First-principles data

Bi6TeO12 (#148), neutral vacancy on the bismuth sublattice, bismuth chemical potential at its upper limit by r2SCAN => unrelaxed defect formation energy 8.05 eV, change in total magnetic moment 1 μB
C14H28Co3N6O20P4 (#2), neutral vacancy on the oxygen sublattice, Wyckoff 2i, x = 0.09, y = 0.19, z = 0.85, oxygen-rich growth by r2SCAN+rVV10 => unrelaxed defect formation energy 5.26 eV, change in total magnetic moment 0.0 μB